Computed values

* monoclinic BaCrCuTe₃ (P2₁/m), at 600 kelvin: r²SCAN+rVV10 wavenumber below which modes carry 50% of the heat in a polycrystal with 100 nm grains 38 cm⁻¹, wavenumber below which modes carry 90% of the heat in a polycrystal with 100 nm grains 89 cm⁻¹
* tetragonal BeMgO₄Zn₂ (I4̄2m), at 600 kelvin: r2SCAN wavenumber below which modes carry 50% of the heat in a polycrystal with 100 nm grains 111 cm⁻¹, wavenumber below which modes carry 90% of the heat in a polycrystal with 100 nm grains 268 cm⁻¹
* orthorhombic Ca₃In₂P₄ (Pnnm), at 300 kelvin: r2SCAN wavenumber below which modes carry 50% of the heat in a polycrystal with 100 nm grains 55 cm⁻¹, wavenumber below which modes carry 90% of the heat in a polycrystal with 100 nm grains 216 cm⁻¹
* monoclinic HfMn₂Te₄ (C2/m), at 600 kelvin: r²SCAN+rVV10 wavenumber below which modes carry 50% of the heat in a polycrystal with 100 nm grains 42 cm⁻¹, wavenumber below which modes carry 90% of the heat in a polycrystal with 100 nm grains 108 cm⁻¹